With r²SCAN+U, we obtain for LiVO(PO4) (#62) (temp. 300 K) a percentage ratio of third-order to harmonic forces under classical thermal sampling of 14, a percent of heat-carrying phonon scattering due to four-phonon processes of 10 and a coherence contribution to lattice thermal conductivity in percent of 17.

With r²SCAN, we obtain for MgBe7S5Se3 (#156) a min. optical phonon freq. at Γ (imag. as negative) of 43.44 cm-1.

Calculations on MnSO4 (#62) with r²SCAN+U yield a distance between the nearest sulfur and oxygen atoms of 1.47 Å and a distance between the nearest manganese and oxygen atoms of 2.09 Å.

Calculations on a sheet of H2CoO2 (FM configuration) with PBEsol yield a unit cell dimension a of 3.044 Å and a thickness between the outermost atoms of 4.089 Å.

With r²SCAN+rVV10, we obtain for C8H18N2S (#2) an elastic stiffness C24 of -1.7 GPa, an elastic stiffness C25 of 0.3 GPa, an elastic stiffness C26 of -2.2 GPa, an elastic stiffness C34 of 0.7 GPa, an elastic stiffness C35 of -0.3 GPa and an elastic stiffness C36 of 0.3 GPa.

Calculations on holes in α-RuP4 (P21/c) with r²SCAN+SOC (remark: The undoped crystal's own electrons and holes change the coefficient by 10 μV/K or more up to 10¹⁹ per cm³ at 900 K, and the second set's often at heavier doping and lower temperature too. Those values hang on the gap, and on giving electrons and holes the same relaxation time. r2SCAN usually makes a gap too narrow. HSE06 gives these bands a gap of 1.49 eV) yield a thermopower S with 1e+18 carriers/cm³ at 900 K of 271 uV/K, a thermopower S with 1e+19 carriers/cm³ at 900 K of 525 uV/K, a thermopower S with 1e+20 carriers/cm³ at 900 K of 352 uV/K and a thermopower S with 1e+21 carriers/cm³ at 900 K of 162 uV/K.

Calculations on BiTa3Sb12O32 (#1) with r²SCAN yield a cell volume per atom of 13.5 Å^3/atom.

With r²SCAN+U, we obtain for Sr6NiRu2O12 (#12) (temp. 600 K) a lattice thermal conductivity (kL) of 1.9 W m-1 K-1, a lattice thermal conductivity κl in the absence of isotopic disorder of 1.9 W m-1 K-1, a lattice contribution to the thermal conductivity with 100 nm grains of 1.7 W m-1 K-1, a lattice thermal diffusivity (D_lat) of 0.68 mm²/s, a volumetric heat capacity at constant volume of 2.86 MJ/(m³ K) and a Cv-weighted anharmonic phonon linewidth as % of frequency of 6.4.

With r²SCAN+rVV10 with HSE06 band edges, we obtain for MgF2(100) on top of PtO2(100), lattice match 2 a VBM of MgF2 relative to PtO2 of -3.65 eV and a CBM of MgF2 relative to PtO2 of 3.87 eV.

Calculations on CaRh2Ga2B (#123) with r²SCAN yield a perceptual lightness L* of 69, a redness (a*) of 3, a CIE b* of -3 and a CIELAB chroma C* of 4.

Calculations on Cr2Pd9Pt (#123) with r²SCAN yield a cell volume per atom of 14.8 Å^3/atom.

Calculations on ZnMoO4 (I41/a) (at 8 GPa) with PET-OMat-S (machine-learned potential) yield a min. optical phonon freq. at Γ (imag. as negative) of -89.27 cm-1.